Ni<sub>2</sub>Pt<sub>3</sub> (C2/m, no. 12)
functional: PBEsol
lowest ω<sub>opt</sub>(Γ) (< 0 if imaginary): 109.5 cm-1

AcCl3 (P63/m), at 600 K
functional: r2SCAN+rVV10
phonon thermal conductivity: 1.4 W/(m K)
monoisotopic lattice thermal conductivity: 1.4 W/(m K)
lattice contribution to the thermal conductivity with 100 nm grains: 1.1 W/(m K)
phonon thermal diffusivity: 0.95 mm²/s
C<sub>V</sub>/V: 1.43 MJ/(m³ K)
heat-capacity-weighted mean anharmonic linewidth relative to frequency (%): 4.4

Sc<sub>3</sub>P<sub>2</sub>Te (P6<sub>3</sub>/mmc, no. 194)
functional: r²SCAN
Drude plasma energy ħΩ_p: 3.02 eV
root mean square (RMS) electron velocity on the Fermi surface: 5.17 ×10⁵ m/s
resistivity–mean free path product (ρλ): 28.1 ×10⁻¹⁶ Ω m²
ħω_p,min: 0.48 eV
max. plasma freq.: 3.68 eV
product of bulk resistivity and mean free path (ρ<sub>0λ</sub>) along the optimal axis: 18.9 ×10⁻¹⁶ Ω m²

Li<sub>2</sub>TiO<sub>3</sub> (lithium metatitanate) (Cmmm, no. 65), on the lattice of Li2ZrO3
functional: PBEsol
lowest ω<sub>opt</sub>(Γ) (< 0 if imaginary): -350.6 cm-1

PdY<sub>5</sub>Sb<sub>2</sub> (Pnma, no. 62)
functional: r2SCAN+rVV10
Y 4d PDOS at E<sub>F</sub> (states/eV/Y atom): 0.69
Pd 4d PDOS at E<sub>F</sub> (states/eV/Pd atom): 0.11
Sb 5s PDOS at E<sub>F</sub> (states/eV/Sb atom): 0.008
Sb 5p PDOS at E<sub>F</sub> (states/eV/Sb atom): 0.077

w-BN (P63mc), +2.25% shear strain between [11-20] and [1-100]
functional: PBEsol+D3(BJ)
strain energy: 3.798 meV per atom
shear component of the stress tensor: 9.282 GPa

ferroelectric orthorhombic hafnia, Sc dopant on a Hf site (ScHf)
functional: r2SCAN with HSE06 band edges
no-phonon line energy for electron trapping by the defect in charge state 0: 5.17 eV
relaxation energy for electron capture in charge state 0: 1.13 eV
average vibrational quantum for electron capture by a centre of charge 0: 52 meV
lower-bound estimate of the Huang–Rhys parameter S for electron trapping in charge state 0: 21.8
classical CC-diagram barrier to nonradiative electron trapping by a defect of charge 0: 3.62 eV
peak emission energy E<sub>em</sub> for electron capture at charge 0 (if radiative): 4.04 eV

Al<sub>4</sub>CdSb<sub>4</sub>S (R3m, no. 160)
functional: r2SCAN+rVV10 shifted to the HSE06 gap
ordinary refractive index at 589 nm: 3.37
real part of the refractive index for E ∥ c at 589 nm: 3.43

Rh<sub>2</sub>NbMg (Fm-3m, no. 225)
functional: r²SCAN
R at λ = 450 nm: 55 %
R at λ = 550 nm: 47 %
R at λ = 633 nm: 42 %
R at λ = 650 nm: 43 %

IrZrHf (Pnma, no. 62)
functional: r²SCAN
magnitude of the Zr quadrupole coupling constant: 16.5 MHz
highest-frequency Zr NQR line: 4.87 MHz

LuMoO4Br (P-1), +0.8% uniaxial strain along [001]
functional: DD-RSH-CAM+SOC
calculated smallest valence-to-conduction band gap at the same k-point: 4.593 eV

PtPdCa (Imma, no. 74)
functional: r²SCAN
L* value: 80
CIELAB a* (+ red, − green): 4
colour coordinate b*: 6
CIELAB chroma C*: 8